compound	symmetry	case	method	remark	result
Ba3Zn2B3O9F	Pnma, orthorhombic	-	DFT (r2SCAN)	-	calculated band gap 4.21 eV
KMnAs	P4/nmm	-	r2SCAN+rVV10	-	nearest neighbours (Mn–As) 2.60 Å; nearest neighbours (K–As) 3.33 Å
Al6PtBa	P4/mmm, tetragonal	neutral Al self-interstitial, 32-atom supercell, referenced to the pure elements	PET-OMAD-S (machine-learned potential)	-	formation energy 0.78 eV
Hf3B2Bi	P6_3/mmc, hexagonal	-	DFT (r2SCAN)	-	colour CIELAB (L*) 78; colour CIELAB (a*) 1; colour CIELAB (b*) 8; colour CIELAB (C*) 8
PaCeS4	I4_1/amd, tetragonal	-	DFT (r2SCAN)	-	field gradient Vzz (S) 1.89 ×10²¹ V/m²; field gradient's asymmetry (S) 0.89; quadrupole coupling size (S) 3.17 MHz; highest NQR line (S) 1.78 MHz
NaPTeO5	P-1, triclinic	holes	HSE06 + spin-orbit coupling	-	Seebeck coefficient at 300 K (doping 1e+18 per cm³) 621 μV/K; Seebeck coefficient at 300 K (doping 1e+19 per cm³) 423 μV/K; Seebeck coefficient at 300 K (doping 1e+20 per cm³) 232 μV/K; Seebeck coefficient at 300 K (doping 1e+21 per cm³) 72 μV/K
Ba8In8O19	Cm	Cl on O's site, site 4b at 0.28 0.39 0.22	r2SCAN with HSE06 band edges	further charges may be stable	transition level above valence band (+1/-1) 2.20 eV
Zn4MgTe5	P3m1, trigonal	-	hybrid DFT (HSE06)	-	calculated band gap 2.29 eV